r2SCAN, harmonic run on perovskite H₃LiNi finished: vibrational contribution to the entropy at 298 K using the r²SCAN functional = 60.5 J/(mol K), DFT (r2SCAN) frequency of the lowest-lying period-doubling lattice mode (imaginary taken as negative) = 135 cm^-1, highest zone-centre mode frequency from r²SCAN, neglecting LO–TO splitting = 1735 cm^-1, phonon DOS centroid (r2SCAN) = 698 cm^-1, zero-point energy (r2SCAN) = 129.9 meV atom⁻¹, softest unstable phonon frequency calculated with the r2SCAN functional (negative, or 0 if there is none) = 0 cm^-1
r2SCAN, harmonic run on lithium barium antimonide LiBaSb in P6₃/mmc finished: vibrational contribution to the entropy at 298 K using the r²SCAN functional = 119.4 J/(mol K), DFT (r2SCAN) frequency of the lowest-lying period-doubling lattice mode (imaginary taken as negative) = 40 cm^-1, highest zone-centre mode frequency from r²SCAN, neglecting LO–TO splitting = 325 cm^-1, phonon DOS centroid (r2SCAN) = 150 cm^-1, zero-point energy (r2SCAN) = 27.9 meV atom⁻¹, softest unstable phonon frequency calculated with the r2SCAN functional (negative, or 0 if there is none) = 0 cm^-1